Simulation summary

1. Hf2ZrN4 [No. 12]: r2SCANh cell volume V (14 atoms) 185.8 Å³
2. Gd2Po4O11 [No. 15]: DFT-r2SCAN cell volume V (68 atoms) 979.9 Å³